First-principles data

compound	space group	system	functional	remark	result
AuCuAs2O2Se2	P-4m2	-	DFT (PBEsol)	-	density of states within about 0.2 eV of the Fermi level 0.126 states/eV per atom
tetragonal RbSe4Y	P4/nbm	-	r2SCAN+rVV10	-	bulk over shear modulus 1.68; longitudinal sound speed 3.86 km/s; transverse sound speed 2.22 km/s; mean sound speed 2.47 km/s; Debye temperature 243 K; minimum lattice thermal conductivity 0.50 W/(m K)
Sc2Se3	Fddd	interstitial Li, in the growth that favours it most	r2SCAN with HSE06 band edges	-	formation energy with Fermi level at valence band top (charge +1) -1.45 eV; formation energy with Fermi level at valence band top (charge 0) -0.01 eV
tetragonal Br2I3Na2Tl3	I4/mmm	-	r2SCAN+rVV10	-	mean electron effective mass 0.44 m_e
CsYZnTe3	Cmcm	at 300 K	r2SCAN+rVV10	-	cubic forces at classical thermal displacements percent of harmonic 22; four phonon percent of heat carrying phonons scattering 11; tunnelling percent of conductivity 8
monoclinic Ga3Hf2Ni(11-2) slab	Cm	-	the study of adsorption in HSE06 (starting from r2SCAN's structures)	-	adsorption energy of H by HSE06 -0.84 eV
trigonal In2Te4V	P-3m1	-	r2SCAN + SOC	-	orbital moments (spins along a, V) -0.042 μB
orthorhombic NiPV	Pnma	-	DFT (r2SCAN)	-	elastic constant (C11) 309 GPa; elastic constant (C12) 116 GPa; elastic constant (C13) 111 GPa; elastic constant (C22) 266 GPa; elastic constant (C23) 131 GPa; elastic constant (C33) 345 GPa
rhombohedral BiFeO3	-	-	hybrid DFT (HSE06)	doubtful: two programs disagree under PBEsol	shortest distance from O to its first shell of neighbours 1.944 Å
Ga2SiTe	I-42d	-1% uniaxial strain along [001]	DFT (r2SCAN)	-	mean transverse strain 0.309 %
CaSn3S4	Pm	-	r2SCAN+rVV10 shifted to the HSE06 gap	-	refractive index at long wavelengths 3.62; electronic permittivity 13.1; refractive index at 589 nm 4.38; birefringence at long wavelengths 0.295; birefringence at 589 nm 0.352; onset of direct absorption at 1 per μm 0.94 eV
orthorhombic GaLa2NiSi2	Imm2	-	DFT (r2SCAN)	-	bulk modulus 89 GPa
orthorhombic O2Sr	Cmcm	uniaxial strain ε = +1.5% along [001]	DFT (r2SCAN)	-	lowest optical phonon at the zone centre (negative if imaginary) 91.75 cm⁻¹; mean electronic relative permittivity 2.667; long-wavelength refractive index (mean over directions) 1.633
tetragonal CuLa5S8	I-4	-	DFT (r2SCAN)	-	energy above hull 103 meV/atom; cohesive energy 5.55 eV/atom; density 5.13 g/cm³
tetragonal AgAl2CuS4	I-42m	-	hybrid DFT (HSE06)	-	volume 19.9 Å³/atom
scheelite-type YVO₄	I4₁/a, #88	manganese substitutional on yttrium, in the growth that favours it most	r2SCAN with HSE06 band edges	-	formation energy with Fermi level at valence band top (charge +2) -0.33 eV; formation energy with Fermi level at valence band top (charge +1) 0.03 eV; formation energy with Fermi level at valence band top (charge -1) 3.29 eV
AgZnGa5	C2/c	-	DFT (r2SCAN)	-	interband ε2 (3 eV) 8.5; interband ε2 (5 eV) 2.2
BaAu2SnSe3S	P1	-	HSE06 + SOC	-	undoped Seebeck coefficient (900 K) 122 μV/K
BaHgO2	R-3m	-	PBEsol, with the gap widened to HSE06's	-	electronic permittivity with the gap widened to HSE06's 3.2; static permittivity with the gap widened to HSE06's 8.3
hexagonal C4Re3W	P-6m2	-	DFT (r2SCAN)	-	shear modulus 274 GPa; Young's modulus 677 GPa
I-42d AgInTe2(110) on I-42d ZnSnSb2(110)	-	-	r2SCAN+rVV10 with dielectric-dependent hybrid r2SCAN band edges	not checked against measurements	valence offset (film less substrate) -0.57 eV; conduction offset (film less substrate) 0.03 eV
amorphous (ZnO)₀.₅₈(SiO₂)₀.₃(WO₃)₀.₁₂	-	-	r2SCAN+rVV10	a learned potential made the glass; this method failed its lab check; its conductivities tend to be low	Allen-Feldman thermal conductivity (100 K) 0.361 W/(m K); Allen-Feldman thermal conductivity (150 K) 0.459 W/(m K); Allen-Feldman thermal conductivity (200 K) 0.521 W/(m K); Allen-Feldman thermal conductivity (250 K) 0.563 W/(m K); Allen-Feldman thermal conductivity (400 K) 0.636 W/(m K); Allen-Feldman thermal conductivity (500 K) 0.662 W/(m K)
P21/c LaTaO4(001) on Cmc21 Si2N2O(100)	-	-	r2SCAN+rVV10	-	shortest distance across 1.58 Å
tetragonal Ir2ZnZr	P4/mmm	biaxially strained by +1.5% in the (110) plane, cell otherwise fixed	HSE12s	without LO-TO splitting	highest zone-center phonon frequency 212 cm-1